[r2SCAN] PdAlSi [F4̄3m, cubic]: formation energy per atom = -0.50 eV/atom
[r2SCAN+U+rVV10] C₂H₉MnNO₇P₂ [Cc, monoclinic]: electron effective mass along an axis tilted 5 degrees from [101̄] = 0.68 m0, me* along b = 0.73 m0, electron effective mass along an axis tilted 30 degrees from [101] = 0.74 m0
[r2SCAN with HSE06 band edges] IrGa on Si(110) (remark: this method failed its lab check): Schottky barrier height for electrons = 0.58 eV, Schottky barrier height for holes = 0.54 eV
[r2SCAN with HSE06 band edges] ErZn12 on α-Ga2O3(0001) (remark: this method failed its lab check; 4f levels left out): Schottky barrier height for electrons = 0.08 eV, Schottky barrier height for holes = 4.54 eV